Y5CSe4 (space group I4/mmm) by DFT-r2SCAN -> n(Y 4d) per atom summed over filled states 2.1, n(C 2p) per atom summed over filled states 3.4, C 2p-band center vs. E<sub>F</sub> (occupied states) -1.98 eV, n(Se 4p) per atom summed over filled states 4.6, Se 4p-band center vs. E<sub>F</sub> (occupied states) -4.92 eV
BaIn<sub>5</sub>Pt (space group P4/mmm) by DFT-r2SCAN -> n(Ba 5p) per atom summed over filled states 5.9, Ba 5p-band center vs. E<sub>F</sub> (occupied states) -13.35 eV, n(Pt 5d) per atom summed over filled states 9.0, Pt 5d-band center vs. E<sub>F</sub> (occupied states) -3.48 eV, n(In 5s) per atom summed over filled states 1.3, In 5s-band center vs. E<sub>F</sub> (occupied states) -5.16 eV
CaMnB4 (space group Pbam) by DFT-r2SCAN -> n(Mn 3d) per atom summed over filled states 5.6, Mn 3d-band center vs. E<sub>F</sub> (occupied states) -3.10 eV, n(B 2p) per atom summed over filled states 2.7, B 2p-band center vs. E<sub>F</sub> (occupied states) -4.27 eV
AlNb (space group P4/mmm) by DFT-r2SCAN -> n(Nb 4d) per atom summed over filled states 4.4, Nb 4d-band center vs. E<sub>F</sub> (occupied states) -2.37 eV, n(Al 3p) per atom summed over filled states 2.1, Al 3p-band center vs. E<sub>F</sub> (occupied states) -3.46 eV